Simulation summary

1. NbZn3Al3 (space group R-3m): DFT (r2SCAN) absolute value of eQV_zz/h at the zinc nucleus 25.5 MHz, highest nuclear quadrupole resonance frequency of zinc 7.24 MHz, electric field gradient Vzz at Al -3.77 ×10²¹ V/m², EFG asymmetry (Al) 0.68, absolute value of eQV_zz/h at the aluminum nucleus 13.4 MHz, highest nuclear quadrupole resonance frequency of aluminum 3.73 MHz